Simulation summary

According to r²SCAN, Fe₁₃Zn₃ [Pm3̄m, #221] has a unit cell volume (Z = 1) of 191.2 Å³. At the PBEsol level, KTaB₂O₆ [Pmc2₁, #26] shows a cell volume V (Z = 2) of 274.2 Å³ and a volume per atom of 13.71 Å³. According to r²SCAN, AuSiP [P2₁3, #198] has a unit cell volume of 246.2 Å³, a number of formula units Z of 4 and a volume per atom of 20.52 Å³. According to r²SCAN+rVV10, Ag₃Cl₄ [R3̄m, #166] has a conventional cell volume (hexagonal axes, 21 atoms) of 460.5 Å³. According to r²SCAN, C-type Gd₂O₃ has a volume of the conventional unit cell (80 atoms) of 1260 Å³. According to HSE06+D3, AgMgGaTe3 [P-4] has a conventional cell volume (Z = 4) of 722.9 Å³. According to r²SCAN, SrPtF6 [R-3m] has a unit-cell volume (hexagonal axes) of 319.2 Å³ and a number of formula units Z of 3. According to MACE-MPA-0 (machine-learned potential), Tl₄Ga₄SeSTe₆ [Amm2, #38] has a volume of the unit cell (32 atoms) of 1010 Å³ and a volume per atom of 31.56 Å³. According to BEEF-vdW, NiCuAl2 [P4/mmm] has a unit cell volume (Z = 1) of 51.01 Å³. According to MACE-MPA-0 (machine-learned potential), Cu₈GaSi₂ [Immm, #71] has a volume of the conventional unit cell (Z = 2) of 280.5 Å³ and a volume per atom of 12.75 Å³. According to HSE06, Ag₂HgSnS₂Se₂ [C2, #5] has a unit cell volume of 424.6 Å³ and a number of formula units Z of 2. At the HSE06+D3(BJ) level, In4BiSb3S4 [P1] shows a volume of the unit cell (12 atoms) of 328.3 Å³ and a volume per atom of 27.36 Å³.